Computed values

compound; space group; system; theory; remark; result
L12 LuAl3; -; conduction-band electrons; r2SCAN+SOC; The undoped crystal's own electrons and holes change the coefficient by 10 μV/K or more up to 10²¹ per cm³ at 300 K, up to 10²¹ at 600 K and up to 10²¹ at 900 K, and the second set's often at heavier doping and lower temperature too. Those values, of which some even have their sign reversed, hang on the overlap, and on giving electrons and holes the same relaxation time. r2SCAN can close a real gap. HSE06 gives these bands no gap; "300 K Seebeck coefficient when doped to 1e+18 carriers per cubic centimeter 0 μV K⁻¹; 300 K Seebeck coefficient when doped to 1e+19 carriers per cubic centimeter 0 μV K⁻¹; 300 K Seebeck coefficient when doped to 1e+20 carriers per cubic centimeter 0 μV K⁻¹; 300 K Seebeck coefficient when doped to 1e+21 carriers per cubic centimeter 1 μV K⁻¹"
rhombohedral LuSF; R-3m, no. 166; conduction-band electrons; r2SCAN+SOC; -; "300 K Seebeck coefficient when doped to 1e+18 carriers per cubic centimeter -534 μV K⁻¹; 300 K Seebeck coefficient when doped to 1e+19 carriers per cubic centimeter -338 μV K⁻¹; 300 K Seebeck coefficient when doped to 1e+20 carriers per cubic centimeter -155 μV K⁻¹; 300 K Seebeck coefficient when doped to 1e+21 carriers per cubic centimeter -43 μV K⁻¹"
hexagonal barium strontium niobium oxide (Ba3SrNb2O9); P63/mmc, no. 194; conduction-band electrons; r2SCAN+SOC; -; "300 K Seebeck coefficient when doped to 1e+18 carriers per cubic centimeter -666 μV K⁻¹; 300 K Seebeck coefficient when doped to 1e+19 carriers per cubic centimeter -469 μV K⁻¹; 300 K Seebeck coefficient when doped to 1e+20 carriers per cubic centimeter -278 μV K⁻¹; 300 K Seebeck coefficient when doped to 1e+21 carriers per cubic centimeter -109 μV K⁻¹"
orthorhombic ordered Sc0.5Al0.5N; Pmc21, no. 26; conduction-band electrons; r2SCAN+SOC; -; "300 K Seebeck coefficient when doped to 1e+18 carriers per cubic centimeter -632 μV K⁻¹; 300 K Seebeck coefficient when doped to 1e+19 carriers per cubic centimeter -434 μV K⁻¹; 300 K Seebeck coefficient when doped to 1e+20 carriers per cubic centimeter -244 μV K⁻¹; 300 K Seebeck coefficient when doped to 1e+21 carriers per cubic centimeter -92 μV K⁻¹"
MgCd3S4; P-43m; holes; HSE06+SOC; -; "300 K Seebeck coefficient when doped to 1e+18 carriers per cubic centimeter 608 μV K⁻¹; 300 K Seebeck coefficient when doped to 1e+19 carriers per cubic centimeter 411 μV K⁻¹; 300 K Seebeck coefficient when doped to 1e+20 carriers per cubic centimeter 226 μV K⁻¹; 300 K Seebeck coefficient when doped to 1e+21 carriers per cubic centimeter 84 μV K⁻¹"
rhombohedral sodium cadmium phosphide (NaCd4P3); R-3m, no. 166; conduction-band electrons; r2SCAN+SOC; The undoped crystal's own electrons and holes change the coefficient by 10 μV/K or more up to 10¹⁸ per cm³ at 600 K and up to 10¹⁸ at 900 K, and the second set's often at heavier doping and lower temperature too. Those values hang on the gap, and on giving electrons and holes the same relaxation time. r2SCAN usually makes a gap too narrow. HSE06 gives these bands a gap of 0.65 eV; "300 K Seebeck coefficient when doped to 1e+18 carriers per cubic centimeter -186 μV K⁻¹; 300 K Seebeck coefficient when doped to 1e+19 carriers per cubic centimeter -70 μV K⁻¹; 300 K Seebeck coefficient when doped to 1e+20 carriers per cubic centimeter -35 μV K⁻¹"
monoclinic magnesium tantalum nitride (Mg2TaN3); C2/m, no. 12; conduction-band electrons; HSE06+SOC; -; "300 K Seebeck coefficient when doped to 1e+18 carriers per cubic centimeter -398 μV K⁻¹; 300 K Seebeck coefficient when doped to 1e+19 carriers per cubic centimeter -208 μV K⁻¹; 300 K Seebeck coefficient when doped to 1e+20 carriers per cubic centimeter -69 μV K⁻¹; 300 K Seebeck coefficient when doped to 1e+21 carriers per cubic centimeter -41 μV K⁻¹"
BaSrAuP; F-43m; holes; r2SCAN+SOC; The undoped crystal's own electrons and holes change the coefficient by 10 μV/K or more up to 10¹⁹ per cm³ at 900 K, and the second set's often at heavier doping and lower temperature too. Those values hang on the gap, and on giving electrons and holes the same relaxation time. r2SCAN usually makes a gap too narrow. HSE06 gives these bands a gap of 0.91 eV; "300 K Seebeck coefficient when doped to 1e+18 carriers per cubic centimeter 539 μV K⁻¹; 300 K Seebeck coefficient when doped to 1e+19 carriers per cubic centimeter 343 μV K⁻¹; 300 K Seebeck coefficient when doped to 1e+20 carriers per cubic centimeter 166 μV K⁻¹; 300 K Seebeck coefficient when doped to 1e+21 carriers per cubic centimeter 80 μV K⁻¹"
orthorhombic barium gallium oxide (BaGa2O4); Cmc21, no. 36; p-type conduction; HSE06+SOC; The holes are so heavy that they may hop rather than move in bands, which the calculation assumes; "300 K Seebeck coefficient when doped to 1e+18 carriers per cubic centimeter 788 μV K⁻¹; 300 K Seebeck coefficient when doped to 1e+19 carriers per cubic centimeter 590 μV K⁻¹; 300 K Seebeck coefficient when doped to 1e+20 carriers per cubic centimeter 392 μV K⁻¹; 300 K Seebeck coefficient when doped to 1e+21 carriers per cubic centimeter 196 μV K⁻¹"
2H-LiNbS2; -; conduction-band electrons; r2SCAN+SOC; The undoped crystal's own electrons and holes change the coefficient by 10 μV/K or more up to 10¹⁹ per cm³ at 900 K, and the second set's often at heavier doping and lower temperature too. Those values hang on the gap, and on giving electrons and holes the same relaxation time. r2SCAN usually makes a gap too narrow. HSE06 gives these bands a gap of 1.14 eV; "300 K Seebeck coefficient when doped to 1e+18 carriers per cubic centimeter -583 μV K⁻¹; 300 K Seebeck coefficient when doped to 1e+19 carriers per cubic centimeter -386 μV K⁻¹; 300 K Seebeck coefficient when doped to 1e+20 carriers per cubic centimeter -198 μV K⁻¹; 300 K Seebeck coefficient when doped to 1e+21 carriers per cubic centimeter -69 μV K⁻¹"
tetragonal Ba2OTe; P4/nmm, no. 129; p-type conduction; r2SCAN+SOC; -; "300 K Seebeck coefficient when doped to 1e+18 carriers per cubic centimeter 554 μV K⁻¹; 300 K Seebeck coefficient when doped to 1e+19 carriers per cubic centimeter 360 μV K⁻¹; 300 K Seebeck coefficient when doped to 1e+20 carriers per cubic centimeter 185 μV K⁻¹; 300 K Seebeck coefficient when doped to 1e+21 carriers per cubic centimeter 66 μV K⁻¹"
triclinic Rb4H4Te2O10·10H2O; P-1, no. 2; p-type conduction; r2SCAN+SOC; The holes are so heavy that they may hop rather than move in bands, which the calculation assumes; "300 K Seebeck coefficient when doped to 1e+18 carriers per cubic centimeter 748 μV K⁻¹; 300 K Seebeck coefficient when doped to 1e+19 carriers per cubic centimeter 549 μV K⁻¹; 300 K Seebeck coefficient when doped to 1e+20 carriers per cubic centimeter 351 μV K⁻¹; 300 K Seebeck coefficient when doped to 1e+21 carriers per cubic centimeter 152 μV K⁻¹"
KNa2BN2; I4/mmm; electrons; HSE06+SOC; -; "300 K Seebeck coefficient when doped to 1e+18 carriers per cubic centimeter -389 μV K⁻¹; 300 K Seebeck coefficient when doped to 1e+19 carriers per cubic centimeter -200 μV K⁻¹; 300 K Seebeck coefficient when doped to 1e+20 carriers per cubic centimeter -62 μV K⁻¹"
wakefieldite (YVO4); -; conduction-band electrons; r2SCAN+SOC; -; "300 K Seebeck coefficient when doped to 1e+18 carriers per cubic centimeter -518 μV K⁻¹; 300 K Seebeck coefficient when doped to 1e+19 carriers per cubic centimeter -322 μV K⁻¹; 300 K Seebeck coefficient when doped to 1e+20 carriers per cubic centimeter -142 μV K⁻¹; 300 K Seebeck coefficient when doped to 1e+21 carriers per cubic centimeter -38 μV K⁻¹"
α-ZnCl2; -; conduction-band electrons; HSE06+SOC; -; "300 K Seebeck coefficient when doped to 1e+18 carriers per cubic centimeter -383 μV K⁻¹; 300 K Seebeck coefficient when doped to 1e+19 carriers per cubic centimeter -194 μV K⁻¹; 300 K Seebeck coefficient when doped to 1e+20 carriers per cubic centimeter -59 μV K⁻¹"
trigonal RbGeIO6; P312, no. 149; conduction-band electrons; r2SCAN+SOC; -; "300 K Seebeck coefficient when doped to 1e+18 carriers per cubic centimeter -443 μV K⁻¹; 300 K Seebeck coefficient when doped to 1e+19 carriers per cubic centimeter -250 μV K⁻¹; 300 K Seebeck coefficient when doped to 1e+20 carriers per cubic centimeter -92 μV K⁻¹; 300 K Seebeck coefficient when doped to 1e+21 carriers per cubic centimeter -25 μV K⁻¹"
CaRu2As2; I4/mmm; holes; r2SCAN+SOC; The undoped crystal's own electrons and holes change the coefficient by 10 μV/K or more up to 10²¹ per cm³ at 300 K, up to 10²¹ at 600 K and up to 10²¹ at 900 K, and the second set's often at heavier doping and lower temperature too. Those values, of which some even have their sign reversed, hang on the overlap, and on giving electrons and holes the same relaxation time. r2SCAN can close a real gap. HSE06 gives these bands no gap; "300 K Seebeck coefficient when doped to 1e+18 carriers per cubic centimeter -2 μV K⁻¹; 300 K Seebeck coefficient when doped to 1e+19 carriers per cubic centimeter -2 μV K⁻¹; 300 K Seebeck coefficient when doped to 1e+20 carriers per cubic centimeter -2 μV K⁻¹; 300 K Seebeck coefficient when doped to 1e+21 carriers per cubic centimeter -2 μV K⁻¹"
rhombohedral zinc aluminum selenide (Zn3Al2Se6); R3, no. 146; p-type conduction; HSE06+SOC; -; "300 K Seebeck coefficient when doped to 1e+18 carriers per cubic centimeter 544 μV K⁻¹; 300 K Seebeck coefficient when doped to 1e+19 carriers per cubic centimeter 348 μV K⁻¹; 300 K Seebeck coefficient when doped to 1e+20 carriers per cubic centimeter 166 μV K⁻¹; 300 K Seebeck coefficient when doped to 1e+21 carriers per cubic centimeter 52 μV K⁻¹"
rhombohedral ordered LiTa0.75Nb0.25O3; R3, no. 146; p-type conduction; HSE06+SOC; -; "300 K Seebeck coefficient when doped to 1e+18 carriers per cubic centimeter 700 μV K⁻¹; 300 K Seebeck coefficient when doped to 1e+19 carriers per cubic centimeter 502 μV K⁻¹; 300 K Seebeck coefficient when doped to 1e+20 carriers per cubic centimeter 312 μV K⁻¹; 300 K Seebeck coefficient when doped to 1e+21 carriers per cubic centimeter 160 μV K⁻¹"
monoclinic Ag2SeO3; P21/c, no. 14; conduction-band electrons; HSE06+SOC; -; "300 K Seebeck coefficient when doped to 1e+18 carriers per cubic centimeter -483 μV K⁻¹; 300 K Seebeck coefficient when doped to 1e+19 carriers per cubic centimeter -287 μV K⁻¹; 300 K Seebeck coefficient when doped to 1e+20 carriers per cubic centimeter -116 μV K⁻¹"
monoclinic lithium niobium oxide (LiNb3O8); P21/c, no. 14; p-type conduction; HSE06+SOC; -; "300 K Seebeck coefficient when doped to 1e+18 carriers per cubic centimeter 668 μV K⁻¹; 300 K Seebeck coefficient when doped to 1e+19 carriers per cubic centimeter 470 μV K⁻¹; 300 K Seebeck coefficient when doped to 1e+20 carriers per cubic centimeter 275 μV K⁻¹"
monoclinic Ba2SnSe2S2; P21/m, no. 11; conduction-band electrons; r2SCAN+SOC; -; "300 K Seebeck coefficient when doped to 1e+18 carriers per cubic centimeter -409 μV K⁻¹; 300 K Seebeck coefficient when doped to 1e+19 carriers per cubic centimeter -221 μV K⁻¹; 300 K Seebeck coefficient when doped to 1e+20 carriers per cubic centimeter -92 μV K⁻¹; 300 K Seebeck coefficient when doped to 1e+21 carriers per cubic centimeter -43 μV K⁻¹"
hexagonal Ba3Sc2TeO9; P63mc, no. 186; p-type conduction; r2SCAN+SOC; -; "300 K Seebeck coefficient when doped to 1e+18 carriers per cubic centimeter 607 μV K⁻¹; 300 K Seebeck coefficient when doped to 1e+19 carriers per cubic centimeter 411 μV K⁻¹; 300 K Seebeck coefficient when doped to 1e+20 carriers per cubic centimeter 234 μV K⁻¹; 300 K Seebeck coefficient when doped to 1e+21 carriers per cubic centimeter 126 μV K⁻¹"
monoclinic AgBi2S3Cl; P21/m, no. 11; conduction-band electrons; r2SCAN+SOC; The undoped crystal's own electrons and holes change the coefficient by 10 μV/K or more up to 10¹⁹ per cm³ at 900 K, and the second set's often at heavier doping and lower temperature too. Those values hang on the gap, and on giving electrons and holes the same relaxation time. r2SCAN usually makes a gap too narrow. HSE06 gives these bands a gap of 1.16 eV; "300 K Seebeck coefficient when doped to 1e+18 carriers per cubic centimeter -407 μV K⁻¹; 300 K Seebeck coefficient when doped to 1e+19 carriers per cubic centimeter -219 μV K⁻¹; 300 K Seebeck coefficient when doped to 1e+20 carriers per cubic centimeter -92 μV K⁻¹; 300 K Seebeck coefficient when doped to 1e+21 carriers per cubic centimeter -24 μV K⁻¹"